Simulation summary

At the r2SCAN level, a (10-12)-oriented hexagonal CuDySi surface [No. 194] shows a work function Φ of 3.23 eV. At the r2SCAN level, tetragonal AlZn4Ag4 [No. 139] shows an average Bader charge of Ag of -0.43 e, an average Bader charge of Zn of 0.14 e and an average Bader charge of Al of 1.19 e. At the r²SCAN and r²SCAN+rVV10 level, triclinic AlInZnTe3Se [No. 1] (remark: signs depend on the cell's orientation) shows an electronic part of the linear electro-optic coefficient r63 of 3.84 pm/V, an electronic part of the linear electro-optic coefficient r41 of 3.96 pm/V, an electronic part of the linear electro-optic coefficient r52 of 3.88 pm/V, an electronic part of the linear electro-optic coefficient r23 of -0.81 pm/V, an electronic part of the linear electro-optic coefficient r42 of -0.98 pm/V and an electronic part of the linear electro-optic coefficient r43 of -0.46 pm/V. At the r²SCAN+rVV10 level, monoclinic GaBa2SiP [No. 11] shows an energy separation between the two highest valence bands of 0.44 eV. At the r2SCAN level, MnIrGe2 [C2/m] shows a partial DOS of Mn 3d states at E_F per eV and Mn atom of 0.67, a partial DOS of Ir 5d states at E_F per eV and Ir atom of 0.36, a partial DOS of Ge 4s states at E_F per eV and Ge atom of 0.027 and a partial DOS of Ge 4p states at E_F per eV and Ge atom of 0.20. According to r²SCAN+rVV10, an Ir(001) coating on HfSiO4(101) (zircon type) has an interfacial separation of 2.09 Å. At the r²SCAN+SOC level, conduction electrons in tetragonal ordered Ge0.5Si0.5S2 [No. 82] shows a maximum S²σ/τ at 300 K of 4.5 ×10¹⁰ W/(m K² s), a maximum S²σ/τ at 600 K of 12 ×10¹⁰ W/(m K² s) and a maximum S²σ/τ at 900 K of 21 ×10¹⁰ W/(m K² s). According to HSE06, Y on Ge's site next to a vacancy of O in alpha-quartz GeO2 [P3121] (remark: a lower state of Y_Ge–v_O(+2) may be missing) has a total magnetic moment in charge state +2 of 1 μB. At the r2SCAN level, orthorhombic SrNaPO4 [No. 62] shows a minimum phosphorus–oxygen bond distance d_min of 1.54 Å, a minimum sodium–oxygen bond distance d_min of 2.40 Å and a minimum strontium–oxygen bond distance d_min of 2.50 Å. At the r²SCAN with HSE06 band edges level, the point defect V(O) in triclinic Hf2ON2 [No. 1] (Wyckoff site 1a, (x, y, z) = (0.52, 0.99, 0.7), atomic chemical potentials minimizing the defect formation energy) (remark: further charges may be stable) shows a defect formation energy at mid-gap of 1.43 eV. At the HSE06 level, H vacancy in C16H13ClO2S [P-1] shows a charge-state transition level (+1/0) referenced to the VBM of 0.33 eV, a charge-state transition level (+1/0) under the CBM of 3.14 eV, a charge-state transition level (0/−1) referenced to the VBM of 2.85 eV and a charge-state transition level (0/−1) under the CBM of 0.63 eV. At the evGW0@r²SCAN level, orthorhombic bismuth tungstate (Bi2WO6) [No. 41] (under uniaxial strain of -0.75% in the [010] direction) shows a calculated VBM–CBM gap of 3.70 eV. At the r2SCAN level, tetragonal Ag4RhSc5 [No. 123] shows a shear modulus G of 31.8 GPa, a Young's modulus of elasticity of 86.0 GPa, a Poisson's ratio of 0.35, a mass density of 6.57 g/cc, a bulk modulus B of 98.2 GPa and an elastic anisotropy index Aᵁ of 0.93. According to r2SCAN, monoclinic VHfO4 [No. 12] (remark: without scattering by spins) has a r2SCAN phonon thermal conductivity in the a direction at 300 K from Boltzmann transport theory of 6.52 W/m-K, a lattice thermal conductivity along the b axis at 300 K (BTE, r2SCAN) of 8.50 W/m-K, a phonon thermal conductivity along the c axis at 300 K from r2SCAN Boltzmann transport calculations of 5.12 W/m-K, an isotopically pure average lattice thermal conductivity at 300 K (r2SCAN, BTE) of 6.65 W/m-K and a highest principal lattice thermal conductivity (LTC) at 300 K from an r2SCAN phonon BTE calculation of 8.50 W/m-K. According to SevenNet-0 (machine-learned potential), triclinic Sc4SiGe3O14 [No. 1] has a highest Γ-point phonon frequency of the simulation cell of 1075 1/cm and an energy of mixing ΔE_mix (reference states: Sc2Si2O7 and Sc2Ge2O7, both in space group P21/c) of 2.939 meV/atom. At the r²SCAN+rVV10 level, rhombohedral Pb2LiRbI6 [No. 146] shows an average Bader charge of Rb of 0.82 e, an average Bader charge of Li of 0.92 e, an average Bader charge of Pb of 1.02 e and an average Bader charge of I of -0.63 e. According to r2SCAN, the (10-10) surface of Nb2Fe [P-3m1] has a surface energy per unit area of 2.37 J/m2. According to r2SCAN, monoclinic Sn4C2O12P2 [No. 14] has a bulk modulus divided by modulus of rigidity of 1.09, a longitudinal elastic wave velocity (v_l) of 3.21 km/s, a transverse sound velocity of 2.06 km/s, a Debye velocity of 2.27 km/s, a T_D of 271 K and a lower limit of lattice thermal conductivity of 0.66 W/m-K. At the r2SCAN level, Ti2Rh3In2 [R-3m] shows a (ρλ)_max (worst transport axis) of 24.5 ×10⁻¹⁶ Ω m². At the r2SCAN level, cryolite-type ScNa3Cl6 shows a strongest IR peak position of 285 1/cm, an intensity of the strongest infrared line of 413 km/mol, a total infrared intensity of 2112 km/mol and a maximum polar LO phonon wavenumber of 360 1/cm. At the r2SCAN level, Cs5Au4I [P4/mmm] shows an energy separation between the two highest valence bands of 0.36 eV. At the r2SCAN level, cubic AgPdY4 [No. 216] (remark: metallic, and in good metals electrons carry most of the heat) shows a bulk modulus divided by modulus of rigidity of 2.36, a longitudinal elastic wave velocity (v_l) of 3.95 km/s, a transverse sound velocity of 2.06 km/s, a Debye velocity of 2.30 km/s, a T_D of 231 K and a lower limit of lattice thermal conductivity of 0.51 W/m-K. At the r2SCAN level, La6TcO12 [R-3] shows a formation energy per atom of -3.28 eV per atom. At the rVV10 level, monoclinic Pb2ZnMgBr8 [No. 12] (under uniaxial strain of -4.5% in the [010] direction) shows a mean atomic volume of 30.2 A^3/atom. At the Boltzmann equation in r²SCAN level, Ru2ZrSi [Fm-3m] (temperature: 300) shows an average lattice thermal conductivity at 300 K (r2SCAN) of 16.2 W/m-K, a lattice thermal conductivity along the least conductive direction at 300 K (BTE, r2SCAN) of 16.15 W/m-K, a ratio of maximum to minimum directional lattice thermal conductivity at 300 K from the Boltzmann transport equation with the r2SCAN functional of 1.00, a mean phonon Γ/ω at 300 K (r2SCAN BTE) of 0.59 % and an off-diagonal share of the lattice thermal conductivity at 300 K from r2SCAN Boltzmann transport of 1.19 %. At the HSE06+SOC level, the Al0.0625Ga0.9375As/Al0.625Ga0.375As0.625Sb0.375 heterojunction, (001) orientation, at the in-plane lattice constant of GaAs shows a conduction band offset (Al0.625Ga0.375As0.625Sb0.375 relative to Al0.0625Ga0.9375As) of 0.179 eV, a valence band offset (Al0.0625Ga0.9375As relative to Al0.625Ga0.375As0.625Sb0.375) of -0.257 eV, a calculated band gap E_g of Al0.0625Ga0.9375As of 1.37 eV and a calculated band gap E_g of Al0.625Ga0.375As0.625Sb0.375 of 1.30 eV. At the r2SCAN level, CuScSnSe2S [Cmcm] shows a ⟨V_Bader⟩(Cu) of 12.9 Å³, a ⟨V_Bader⟩(Sc) of 10.6 Å³, a ⟨V_Bader⟩(Sn) of 22.0 Å³, a ⟨V_Bader⟩(Se) of 28.3 Å³ and a ⟨V_Bader⟩(S) of 23.2 Å³. At the r2SCAN level, orthorhombic AgPd5Mg2 [No. 55] shows an interband contribution to ε_2 at 3 eV of 11 and an interband contribution to ε_2 at 5 eV of 4.3. At the r2SCAN level, monoclinic TiSe2O6 [No. 14] shows a Frohlich coupling strength for holes of 6.79 and an average LO phonon energy of 69 meV. According to HSE06, BaRh2Sn [R-3m] has a DOS within ~0.2 eV of E_F of 0.396 states/eV per atom and a mean magnitude of the group velocity on the Fermi surface of 6.051 10⁵ m/s. At the r2SCAN level, orthorhombic Co7Nb2 [No. 69] shows a niobium 4d occupation number per atom of 4.4, a centroid of the occupied Nb 4d PDOS (E_F = 0) of -2.86 eV, a cobalt 3d occupation number per atom of 7.8 and a centroid of the occupied Co 3d PDOS (E_F = 0) of -2.73 eV. According to HSE06, Sc on Hf's site in HfO2 [Pca21] has a charge-state transition level (0/−1) referenced to the VBM of 0.71 eV and a charge-state transition level (0/−1) under the CBM of 5.37 eV.